Computed values

compound & symmetry & method & remark & result \\
\hline
RaIrNiSe₆ & P6̄m2, hexagonal & rMS-RPBEl & doubtful: the cell's symmetry or starting geometry may have kept it from a lower structure & volume of the conventional unit cell (Z = 1) 244.6 Å³ \\
FeAl & R3̄m, rhombohedral & MACE-MPA-0 (machine-learned potential) & not the ground state & volume of the conventional unit cell (hexagonal axes, Z = 3) 76.47 Å³ \\
BiSbSe3 & R3m & PBE+D3(BJ) & - & volume of the conventional unit cell (hexagonal axes) 408.4 Å³; number of atoms in the cell 15 \\
Pb₃Hg₃S₄Se₂ & P3m1, trigonal & PET-OMAD-S+D3(BJ) (machine-learned potential) & - & volume of the conventional unit cell 357.9 Å³; number of atoms in the cell 12; volume per atom 29.82 Å³ \\
Sc₂ZrCo & Imm2, orthorhombic & r2SCAN meta-GGA & - & volume of the conventional unit cell (8 atoms) 158.6 Å³ \\
ScIn2GaN4 & Cm & revTPSS & - & volume of the conventional unit cell (16 atoms) 230.8 Å³ \\
TiCr₂S₆ & C2/m, monoclinic & rVV10 & - & volume of the conventional unit cell (18 atoms) 328.2 Å³ \\
calcite-type ZnCO₃ & - & AM05 & - & volume of the conventional unit cell (hexagonal axes, 30 atoms) 282.3 Å³; volume per atom 9.410 Å³ \\
NaLiMgSiTe₄ & P2₁/c, monoclinic & HSE06 hybrid DFT & - & volume of the conventional unit cell 1055 Å³; number of atoms in the cell 32 \\
Bi₂CoTe₅ & I4/mmm, tetragonal & r2SCAN+rVV10 & - & volume of the conventional unit cell (16 atoms) 484.8 Å³ \\
SrPdPtGe2 & P4/nmm & r2SCAN meta-GGA & - & volume of the conventional unit cell (10 atoms) 196.9 Å³ \\
Cr₆N & P3̄1m, trigonal & PET-MAD-S 1.6 (machine-learned potential) & - & volume of the conventional unit cell 74.85 Å³; number of formula units Z 1; volume per atom 10.69 Å³ \\